Sr3EuCl8 (space group I4/mmm) / r2SCAN+rVV10 / S_vib(50 K) 55 J/(mol K) / S_vib(100 K) 169 J/(mol K) / S_vib(200 K) 342 J/(mol K) / S_vib(298 K) 454 J/(mol K) / S_vib(600 K) 659 J/(mol K) / S_vib(1000 K) 811 J/(mol K)
LiCrW2O8 (space group C2/c) / r2SCAN+U / S_vib(50 K) 11 J/(mol K) / S_vib(100 K) 42 J/(mol K) / S_vib(200 K) 125 J/(mol K) / S_vib(298 K) 200 J/(mol K) / S_vib(600 K) 373 J/(mol K) / S_vib(1000 K) 517 J/(mol K)
AlV3O9 (space group C2/c) / DFT-r2SCAN / S_vib(50 K) 20 J/(mol K) / S_vib(100 K) 62 J/(mol K) / S_vib(200 K) 157 J/(mol K) / S_vib(298 K) 238 J/(mol K) / S_vib(600 K) 421 J/(mol K) / S_vib(1000 K) 575 J/(mol K)
K3Sc3SnS8 (space group R-3m) / DFT-r2SCAN / S_vib(50 K) 36 J/(mol K) / S_vib(100 K) 134 J/(mol K) / S_vib(200 K) 316 J/(mol K) / S_vib(298 K) 448 J/(mol K) / S_vib(600 K) 699 J/(mol K) / S_vib(1000 K) 888 J/(mol K)
La5Sn2O12 (space group C2/m) / DFT-r2SCAN / S_vib(50 K) 34 J/(mol K) / S_vib(100 K) 124 J/(mol K) / S_vib(200 K) 306 J/(mol K) / S_vib(298 K) 452 J/(mol K) / S_vib(600 K) 752 J/(mol K) / S_vib(1000 K) 988 J/(mol K)
lanthanum orthophosphate (LaPO4) (space group Cmcm) / DFT-r2SCAN / S_vib(50 K) 8.4 J/(mol K) / S_vib(100 K) 31.8 J/(mol K) / S_vib(200 K) 76.8 J/(mol K) / S_vib(298 K) 114.0 J/(mol K) / S_vib(600 K) 196.2 J/(mol K) / S_vib(1000 K) 266.4 J/(mol K); vs measured: LaPO4 (monazite, P21/c): standard entropy = 108.7 J/(mol K) (298 K)
MgCdSe2 (space group Pmc21) / r2SCAN+rVV10 / S_vib(50 K) 26.0 J/(mol K) / S_vib(100 K) 61.2 J/(mol K) / S_vib(200 K) 114.8 J/(mol K) / S_vib(298 K) 151.2 J/(mol K) / S_vib(600 K) 218.8 J/(mol K) / S_vib(1000 K) 269.2 J/(mol K)
strontium zinc oxide (SrZnO2) (space group R-3m) / DFT-r2SCAN / S_vib(50 K) 12.0 J/(mol K) / S_vib(100 K) 36.8 J/(mol K) / S_vib(200 K) 79.6 J/(mol K) / S_vib(298 K) 110.8 J/(mol K) / S_vib(600 K) 173.6 J/(mol K) / S_vib(1000 K) 222.8 J/(mol K)